{"formula": "orthorhombic MgGeN2", "sg": "Pna21", "case": "holes", "xc": "HSE06 with spin–orbit coupling", "Seebeck coefficient S at T = 600 K and doping concentration 1e+18 cm⁻³ [μV K⁻¹]": 669, "Seebeck coefficient S at T = 600 K and doping concentration 1e+19 cm⁻³ [μV K⁻¹]": 471, "Seebeck coefficient S at T = 600 K and doping concentration 1e+20 cm⁻³ [μV K⁻¹]": 282, "Seebeck coefficient S at T = 600 K and doping concentration 1e+21 cm⁻³ [μV K⁻¹]": 135}
{"formula": "monoclinic BiO6SbW", "sg": "C2", "case": "electrons", "xc": "HSE06 with spin–orbit coupling", "Seebeck coefficient S at T = 600 K and doping concentration 1e+18 cm⁻³ [μV K⁻¹]": -600, "Seebeck coefficient S at T = 600 K and doping concentration 1e+19 cm⁻³ [μV K⁻¹]": -402, "Seebeck coefficient S at T = 600 K and doping concentration 1e+20 cm⁻³ [μV K⁻¹]": -206, "Seebeck coefficient S at T = 600 K and doping concentration 1e+21 cm⁻³ [μV K⁻¹]": -63}
{"formula": "tetragonal Ba2F6Zn", "sg": "I4/mmm", "case": "holes", "xc": "r2SCAN with spin–orbit coupling", "Seebeck coefficient S at T = 600 K and doping concentration 1e+18 cm⁻³ [μV K⁻¹]": 835, "Seebeck coefficient S at T = 600 K and doping concentration 1e+19 cm⁻³ [μV K⁻¹]": 636, "Seebeck coefficient S at T = 600 K and doping concentration 1e+20 cm⁻³ [μV K⁻¹]": 438, "Seebeck coefficient S at T = 600 K and doping concentration 1e+21 cm⁻³ [μV K⁻¹]": 235}
{"formula": "AgInTe2", "sg": "P-4m2", "case": "electrons", "xc": "HSE06 with spin–orbit coupling", "Seebeck coefficient S at T = 600 K and doping concentration 1e+18 cm⁻³ [μV K⁻¹]": -263, "Seebeck coefficient S at T = 600 K and doping concentration 1e+19 cm⁻³ [μV K⁻¹]": -128, "Seebeck coefficient S at T = 600 K and doping concentration 1e+20 cm⁻³ [μV K⁻¹]": -90}
{"formula": "orthorhombic AsBiCa2O6", "sg": "Cmc2_1", "case": "electrons", "xc": "HSE06 with spin–orbit coupling", "Seebeck coefficient S at T = 600 K and doping concentration 1e+18 cm⁻³ [μV K⁻¹]": -648, "Seebeck coefficient S at T = 600 K and doping concentration 1e+19 cm⁻³ [μV K⁻¹]": -450, "Seebeck coefficient S at T = 600 K and doping concentration 1e+20 cm⁻³ [μV K⁻¹]": -254, "Seebeck coefficient S at T = 600 K and doping concentration 1e+21 cm⁻³ [μV K⁻¹]": -70}
{"formula": "hexagonal InMgY", "sg": "P-62m", "case": "holes", "xc": "HSE06 with spin–orbit coupling", "Seebeck coefficient S at T = 600 K and doping concentration 1e+18 cm⁻³ [μV K⁻¹]": -19, "Seebeck coefficient S at T = 600 K and doping concentration 1e+19 cm⁻³ [μV K⁻¹]": -19, "Seebeck coefficient S at T = 600 K and doping concentration 1e+20 cm⁻³ [μV K⁻¹]": -17, "Seebeck coefficient S at T = 600 K and doping concentration 1e+21 cm⁻³ [μV K⁻¹]": 37}
{"formula": "hexagonal Laves phase Al2Hf", "case": "holes", "xc": "HSE06 with spin–orbit coupling", "Seebeck coefficient S at T = 600 K and doping concentration 1e+21 cm⁻³ [μV K⁻¹]": 41}
{"formula": "rhombohedral As2S2Se", "sg": "R-3m", "case": "holes", "xc": "r2SCAN with spin–orbit coupling", "remark": "The undoped crystal's own electrons and holes change the coefficient by 10 μV/K or more up to 10¹⁹ per cm³ at 900 K, and the second set's often at heavier doping and lower temperature too. Those values hang on the gap, and on giving electrons and holes the same relaxation time. r2SCAN usually makes a gap too narrow. HSE06 gives these bands a gap of 1.16 eV", "Seebeck coefficient S at T = 600 K and doping concentration 1e+18 cm⁻³ [μV K⁻¹]": 697, "Seebeck coefficient S at T = 600 K and doping concentration 1e+19 cm⁻³ [μV K⁻¹]": 504, "Seebeck coefficient S at T = 600 K and doping concentration 1e+20 cm⁻³ [μV K⁻¹]": 309, "Seebeck coefficient S at T = 600 K and doping concentration 1e+21 cm⁻³ [μV K⁻¹]": 134}
{"formula": "orthorhombic Li3P7", "sg": "P2_12_12_1", "case": "electrons", "xc": "r2SCAN with spin–orbit coupling", "Seebeck coefficient S at T = 600 K and doping concentration 1e+18 cm⁻³ [μV K⁻¹]": -723, "Seebeck coefficient S at T = 600 K and doping concentration 1e+19 cm⁻³ [μV K⁻¹]": -525, "Seebeck coefficient S at T = 600 K and doping concentration 1e+20 cm⁻³ [μV K⁻¹]": -328, "Seebeck coefficient S at T = 600 K and doping concentration 1e+21 cm⁻³ [μV K⁻¹]": -139}
{"formula": "tetragonal Al2S8Zn5", "sg": "I-4m2", "case": "electrons", "xc": "HSE06 with spin–orbit coupling", "Seebeck coefficient S at T = 600 K and doping concentration 1e+18 cm⁻³ [μV K⁻¹]": -400, "Seebeck coefficient S at T = 600 K and doping concentration 1e+19 cm⁻³ [μV K⁻¹]": -211, "Seebeck coefficient S at T = 600 K and doping concentration 1e+20 cm⁻³ [μV K⁻¹]": -85}
{"formula": "β-Bi2O3", "case": "holes", "xc": "HSE06 with spin–orbit coupling", "Seebeck coefficient S at T = 600 K and doping concentration 1e+18 cm⁻³ [μV K⁻¹]": 809, "Seebeck coefficient S at T = 600 K and doping concentration 1e+19 cm⁻³ [μV K⁻¹]": 610, "Seebeck coefficient S at T = 600 K and doping concentration 1e+20 cm⁻³ [μV K⁻¹]": 413, "Seebeck coefficient S at T = 600 K and doping concentration 1e+21 cm⁻³ [μV K⁻¹]": 223}
{"formula": "orthorhombic In4S3", "sg": "Pnnm", "case": "electrons", "xc": "HSE06 with spin–orbit coupling", "Seebeck coefficient S at T = 600 K and doping concentration 1e+18 cm⁻³ [μV K⁻¹]": -420, "Seebeck coefficient S at T = 600 K and doping concentration 1e+19 cm⁻³ [μV K⁻¹]": -231, "Seebeck coefficient S at T = 600 K and doping concentration 1e+20 cm⁻³ [μV K⁻¹]": -115}
{"formula": "BaCa(CO3)2", "sg": "P321", "case": "electrons", "xc": "HSE06 with spin–orbit coupling", "Seebeck coefficient S at T = 600 K and doping concentration 1e+18 cm⁻³ [μV K⁻¹]": -584, "Seebeck coefficient S at T = 600 K and doping concentration 1e+19 cm⁻³ [μV K⁻¹]": -387, "Seebeck coefficient S at T = 600 K and doping concentration 1e+20 cm⁻³ [μV K⁻¹]": -198, "Seebeck coefficient S at T = 600 K and doping concentration 1e+21 cm⁻³ [μV K⁻¹]": -50}
{"formula": "BaCaZr2O6", "sg": "Imm2", "case": "holes", "xc": "HSE06 with spin–orbit coupling", "Seebeck coefficient S at T = 600 K and doping concentration 1e+18 cm⁻³ [μV K⁻¹]": 797, "Seebeck coefficient S at T = 600 K and doping concentration 1e+19 cm⁻³ [μV K⁻¹]": 599, "Seebeck coefficient S at T = 600 K and doping concentration 1e+20 cm⁻³ [μV K⁻¹]": 401, "Seebeck coefficient S at T = 600 K and doping concentration 1e+21 cm⁻³ [μV K⁻¹]": 209}
{"formula": "monoclinic AgHg2InS4", "sg": "Cm", "case": "holes", "xc": "r2SCAN with spin–orbit coupling", "remark": "The undoped crystal's own electrons and holes change the coefficient by 10 μV/K or more up to 10¹⁹ per cm³ at 300 K, up to 10²⁰ at 600 K and up to 10²⁰ at 900 K, and the second set's often at heavier doping and lower temperature too. Those values, of which some even have their sign reversed, hang on the gap, and on giving electrons and holes the same relaxation time. r2SCAN usually makes a gap too narrow. HSE06 gives these bands a gap of 0.68 eV", "Seebeck coefficient S at T = 600 K and doping concentration 1e+18 cm⁻³ [μV K⁻¹]": -71, "Seebeck coefficient S at T = 600 K and doping concentration 1e+19 cm⁻³ [μV K⁻¹]": 32, "Seebeck coefficient S at T = 600 K and doping concentration 1e+20 cm⁻³ [μV K⁻¹]": 213, "Seebeck coefficient S at T = 600 K and doping concentration 1e+21 cm⁻³ [μV K⁻¹]": 84}
{"formula": "rhombohedral As2Se3", "sg": "R-3m", "case": "electrons", "xc": "r2SCAN with spin–orbit coupling", "remark": "The undoped crystal's own electrons and holes change the coefficient by 10 μV/K or more up to 10¹⁸ per cm³ at 600 K and up to 10¹⁹ at 900 K, and the second set's often at heavier doping and lower temperature too. Those values hang on the gap, and on giving electrons and holes the same relaxation time. r2SCAN usually makes a gap too narrow. HSE06 gives these bands a gap of 0.74 eV", "Seebeck coefficient S at T = 600 K and doping concentration 1e+18 cm⁻³ [μV K⁻¹]": -436, "Seebeck coefficient S at T = 600 K and doping concentration 1e+19 cm⁻³ [μV K⁻¹]": -323, "Seebeck coefficient S at T = 600 K and doping concentration 1e+20 cm⁻³ [μV K⁻¹]": -167, "Seebeck coefficient S at T = 600 K and doping concentration 1e+21 cm⁻³ [μV K⁻¹]": -89}
{"formula": "monoclinic Cu2Se2SnTe2Zn", "sg": "C2", "case": "holes", "xc": "r2SCAN with spin–orbit coupling", "remark": "The undoped crystal's own electrons and holes change the coefficient by 10 μV/K or more up to 10¹⁹ per cm³ at 300 K, up to 10²⁰ at 600 K and up to 10²⁰ at 900 K, and the second set's often at heavier doping and lower temperature too. Those values, of which some even have their sign reversed, hang on the gap, and on giving electrons and holes the same relaxation time. r2SCAN usually makes a gap too narrow. HSE06 gives these bands a gap of 0.50 eV", "Seebeck coefficient S at T = 600 K and doping concentration 1e+18 cm⁻³ [μV K⁻¹]": -68, "Seebeck coefficient S at T = 600 K and doping concentration 1e+19 cm⁻³ [μV K⁻¹]": -27, "Seebeck coefficient S at T = 600 K and doping concentration 1e+20 cm⁻³ [μV K⁻¹]": 165, "Seebeck coefficient S at T = 600 K and doping concentration 1e+21 cm⁻³ [μV K⁻¹]": 93}
{"formula": "triclinic Ga3N5Sr3", "sg": "P-1", "case": "electrons", "xc": "r2SCAN with spin–orbit coupling", "Seebeck coefficient S at T = 600 K and doping concentration 1e+18 cm⁻³ [μV K⁻¹]": -398, "Seebeck coefficient S at T = 600 K and doping concentration 1e+19 cm⁻³ [μV K⁻¹]": -208, "Seebeck coefficient S at T = 600 K and doping concentration 1e+20 cm⁻³ [μV K⁻¹]": -69}
{"formula": "cubic Mg6O8Ti", "sg": "Fm-3m", "case": "electrons", "xc": "r2SCAN with spin–orbit coupling", "Seebeck coefficient S at T = 600 K and doping concentration 1e+18 cm⁻³ [μV K⁻¹]": -847, "Seebeck coefficient S at T = 600 K and doping concentration 1e+19 cm⁻³ [μV K⁻¹]": -649, "Seebeck coefficient S at T = 600 K and doping concentration 1e+20 cm⁻³ [μV K⁻¹]": -450, "Seebeck coefficient S at T = 600 K and doping concentration 1e+21 cm⁻³ [μV K⁻¹]": -252}
{"formula": "HfZr2Pt4Sb4", "sg": "I-42m", "case": "holes", "xc": "HSE06 with spin–orbit coupling", "Seebeck coefficient S at T = 600 K and doping concentration 1e+18 cm⁻³ [μV K⁻¹]": 638, "Seebeck coefficient S at T = 600 K and doping concentration 1e+19 cm⁻³ [μV K⁻¹]": 441, "Seebeck coefficient S at T = 600 K and doping concentration 1e+20 cm⁻³ [μV K⁻¹]": 253, "Seebeck coefficient S at T = 600 K and doping concentration 1e+21 cm⁻³ [μV K⁻¹]": 100}
{"formula": "tetragonal In2S2Te", "sg": "I4_1md", "case": "electrons", "xc": "HSE06 with spin–orbit coupling", "Seebeck coefficient S at T = 600 K and doping concentration 1e+18 cm⁻³ [μV K⁻¹]": -407, "Seebeck coefficient S at T = 600 K and doping concentration 1e+19 cm⁻³ [μV K⁻¹]": -216, "Seebeck coefficient S at T = 600 K and doping concentration 1e+20 cm⁻³ [μV K⁻¹]": -74}
{"formula": "AgMg2InSe4", "sg": "Cm", "case": "holes", "xc": "HSE06 with spin–orbit coupling", "Seebeck coefficient S at T = 600 K and doping concentration 1e+18 cm⁻³ [μV K⁻¹]": 643, "Seebeck coefficient S at T = 600 K and doping concentration 1e+19 cm⁻³ [μV K⁻¹]": 445, "Seebeck coefficient S at T = 600 K and doping concentration 1e+20 cm⁻³ [μV K⁻¹]": 248, "Seebeck coefficient S at T = 600 K and doping concentration 1e+21 cm⁻³ [μV K⁻¹]": 68}
{"formula": "hexagonal S2Ti", "sg": "P6_3mc", "case": "holes", "xc": "HSE06 with spin–orbit coupling", "Seebeck coefficient S at T = 600 K and doping concentration 1e+18 cm⁻³ [μV K⁻¹]": 514, "Seebeck coefficient S at T = 600 K and doping concentration 1e+19 cm⁻³ [μV K⁻¹]": 353, "Seebeck coefficient S at T = 600 K and doping concentration 1e+20 cm⁻³ [μV K⁻¹]": 179, "Seebeck coefficient S at T = 600 K and doping concentration 1e+21 cm⁻³ [μV K⁻¹]": 64}
{"formula": "rhombohedral ordered Ga0.5Al0.5As0.5P0.5", "sg": "R3m", "case": "electrons", "xc": "HSE06 with spin–orbit coupling", "Seebeck coefficient S at T = 600 K and doping concentration 1e+18 cm⁻³ [μV K⁻¹]": -591, "Seebeck coefficient S at T = 600 K and doping concentration 1e+19 cm⁻³ [μV K⁻¹]": -394, "Seebeck coefficient S at T = 600 K and doping concentration 1e+20 cm⁻³ [μV K⁻¹]": -206, "Seebeck coefficient S at T = 600 K and doping concentration 1e+21 cm⁻³ [μV K⁻¹]": -81}
{"formula": "monoclinic HfMgN4Sc2", "sg": "P2/m", "case": "holes", "xc": "r2SCAN with spin–orbit coupling", "remark": "The undoped crystal's own electrons and holes change the coefficient by 10 μV/K or more up to 10¹⁸ per cm³ at 300 K, up to 10²⁰ at 600 K and up to 10²⁰ at 900 K, and the second set's often at heavier doping and lower temperature too. Those values, of which some even have their sign reversed, hang on the gap, and on giving electrons and holes the same relaxation time. r2SCAN usually makes a gap too narrow. HSE06 gives these bands a gap of 0.72 eV", "Seebeck coefficient S at T = 600 K and doping concentration 1e+18 cm⁻³ [μV K⁻¹]": -89, "Seebeck coefficient S at T = 600 K and doping concentration 1e+19 cm⁻³ [μV K⁻¹]": 39, "Seebeck coefficient S at T = 600 K and doping concentration 1e+20 cm⁻³ [μV K⁻¹]": 218, "Seebeck coefficient S at T = 600 K and doping concentration 1e+21 cm⁻³ [μV K⁻¹]": 91}
{"formula": "Ba2Ca2As2O", "sg": "I4/mmm", "case": "electrons", "xc": "HSE06 with spin–orbit coupling", "Seebeck coefficient S at T = 600 K and doping concentration 1e+18 cm⁻³ [μV K⁻¹]": -445, "Seebeck coefficient S at T = 600 K and doping concentration 1e+19 cm⁻³ [μV K⁻¹]": -252, "Seebeck coefficient S at T = 600 K and doping concentration 1e+20 cm⁻³ [μV K⁻¹]": -98}
{"formula": "rhombohedral MoO3", "sg": "R3c", "case": "electrons", "xc": "r2SCAN with spin–orbit coupling", "Seebeck coefficient S at T = 600 K and doping concentration 1e+18 cm⁻³ [μV K⁻¹]": -755, "Seebeck coefficient S at T = 600 K and doping concentration 1e+19 cm⁻³ [μV K⁻¹]": -557, "Seebeck coefficient S at T = 600 K and doping concentration 1e+20 cm⁻³ [μV K⁻¹]": -360, "Seebeck coefficient S at T = 600 K and doping concentration 1e+21 cm⁻³ [μV K⁻¹]": -177}
{"formula": "orthorhombic Ba2Si", "sg": "Pnma", "case": "electrons", "xc": "r2SCAN with spin–orbit coupling", "remark": "The undoped crystal's own electrons and holes change the coefficient by 10 μV/K or more up to 10¹⁸ per cm³ at 300 K, up to 10¹⁹ at 600 K and up to 10²⁰ at 900 K, and the second set's often at heavier doping and lower temperature too. Those values hang on the gap, and on giving electrons and holes the same relaxation time. r2SCAN usually makes a gap too narrow. HSE06 gives these bands a gap of 0.32 eV", "Seebeck coefficient S at T = 600 K and doping concentration 1e+18 cm⁻³ [μV K⁻¹]": -40, "Seebeck coefficient S at T = 600 K and doping concentration 1e+19 cm⁻³ [μV K⁻¹]": -159, "Seebeck coefficient S at T = 600 K and doping concentration 1e+20 cm⁻³ [μV K⁻¹]": -114, "Seebeck coefficient S at T = 600 K and doping concentration 1e+21 cm⁻³ [μV K⁻¹]": -54}
{"formula": "tetragonal BaS3", "sg": "P-42_1m", "case": "electrons", "xc": "r2SCAN with spin–orbit coupling", "Seebeck coefficient S at T = 600 K and doping concentration 1e+18 cm⁻³ [μV K⁻¹]": -620, "Seebeck coefficient S at T = 600 K and doping concentration 1e+19 cm⁻³ [μV K⁻¹]": -423, "Seebeck coefficient S at T = 600 K and doping concentration 1e+20 cm⁻³ [μV K⁻¹]": -235, "Seebeck coefficient S at T = 600 K and doping concentration 1e+21 cm⁻³ [μV K⁻¹]": -99}
{"formula": "monoclinic BiO4Y", "sg": "P2/c", "case": "electrons", "xc": "HSE06 with spin–orbit coupling", "Seebeck coefficient S at T = 600 K and doping concentration 1e+18 cm⁻³ [μV K⁻¹]": -475, "Seebeck coefficient S at T = 600 K and doping concentration 1e+19 cm⁻³ [μV K⁻¹]": -281, "Seebeck coefficient S at T = 600 K and doping concentration 1e+20 cm⁻³ [μV K⁻¹]": -113}
{"formula": "tetragonal Cu2MgS4Si", "sg": "I-42m", "case": "holes", "xc": "HSE06 with spin–orbit coupling", "Seebeck coefficient S at T = 600 K and doping concentration 1e+18 cm⁻³ [μV K⁻¹]": 714, "Seebeck coefficient S at T = 600 K and doping concentration 1e+19 cm⁻³ [μV K⁻¹]": 516, "Seebeck coefficient S at T = 600 K and doping concentration 1e+20 cm⁻³ [μV K⁻¹]": 325, "Seebeck coefficient S at T = 600 K and doping concentration 1e+21 cm⁻³ [μV K⁻¹]": 169}
{"formula": "rhombohedral In2S5Zn2", "sg": "R3m", "case": "holes", "xc": "HSE06 with spin–orbit coupling", "Seebeck coefficient S at T = 600 K and doping concentration 1e+18 cm⁻³ [μV K⁻¹]": 608, "Seebeck coefficient S at T = 600 K and doping concentration 1e+19 cm⁻³ [μV K⁻¹]": 410, "Seebeck coefficient S at T = 600 K and doping concentration 1e+20 cm⁻³ [μV K⁻¹]": 216, "Seebeck coefficient S at T = 600 K and doping concentration 1e+21 cm⁻³ [μV K⁻¹]": 37}